First-principles data

Within DFT-r2SCAN, BNGS in P321 is found to have a volume of the unit cell (Z = 1) of 328.2 Å³.

YSc3Ni8 in P3m1 was studied in DFT-r2SCAN, where its cell volume V equals 166.4 Å³, its number of atoms in the cell equals 12 and its volume per atom equals 13.87 Å³.

Within DFT-PBE, Sn3Ge5 in P-43m is found to have a volume of the conventional unit cell (8 atoms) of 227.7 Å³.

Sc2V4Cu3C3 in C2/c was studied in DFT-r2SCAN, where its volume of the unit cell equals 590.9 Å³ and its number of atoms in the cell equals 48.

Within DFT-r2SCAN, Ba2CoMoO6 in Fm-3m is found to have a volume of the conventional unit cell (Z = 4) of 523.1 Å³ and a volume per atom of 13.08 Å³.

Within MACE-MPA-0 (machine-learned potential), Sn3SSe2 in P-3m1 is found to have a cell volume V (Z = 1) of 160.9 Å³.

Within r2SCAN+rVV10, SrCaAgSb in F-43m is found to have a unit cell volume of 455.5 Å³ and a number of atoms in the cell of 16.

Within DFT-r2SCAN, CdAl4As4S in Cm is found to have a cell volume V (20 atoms) of 465.2 Å³ and a volume per atom of 23.26 Å³.

AcAsS in C2/m was studied in DFT-r2SCAN, where its unit cell volume (24 atoms) equals 640.1 Å³.

Within r2SCAN+rVV10, C18H20N4O4 in P1 is found to have a unit-cell volume (Z = 1) of 401.6 Å³.

LaYAl2O6 in R32 was studied in DFT (LDA), where its unit cell volume (hexagonal axes, Z = 3) equals 306.3 Å³.

Within SevenNet-l3i5 (machine-learned potential), FeCoGe4 in Cmmm is found to have a unit-cell volume (Z = 2) of 202.9 Å³.

Within PET-MAD-S 1.6 (machine-learned potential), NaNbOH3 in P-1 is found to have a unit cell volume (12 atoms) of 137.8 Å³ and a volume per atom of 11.49 Å³.

Within r2SCAN+rVV10, CaTiSb2 in R-3m is found to have a cell volume V (hexagonal axes) of 311.8 Å³, a number of formula units Z of 3 and a volume per atom of 25.98 Å³.

Pb2InI5 in I4/mcm was studied in rev-vdW-DF2, where its volume of the unit cell (32 atoms) equals 1184 Å³.

zinc aluminum selenide in Ama2 was studied in PET-OMAD-S (machine-learned potential), where its volume of the conventional unit cell (28 atoms) equals 660.2 Å³.